Calculated properties

monoclinic Cs6 Rb1 S1 (#15); r²SCAN with the coupling to phonons; electronic specific heat coefficient γ calculated with r2SCAN: 16.30 mJ/(mol K²)
rhombohedral Be1 Cu2 Sr1 (#166); r²SCAN with the coupling to phonons; electronic specific heat coefficient γ calculated with r2SCAN: 6.52 mJ/(mol K²)
monoclinic B2 Pd5 (#15); r²SCAN with the coupling to phonons; electronic specific heat coefficient γ calculated with r2SCAN: 6.43 mJ/(mol K²)
monoclinic N6 Y1 Zr5 (#12); r²SCAN with the coupling to phonons; electronic specific heat coefficient γ calculated with r2SCAN: 14.58 mJ/(mol K²)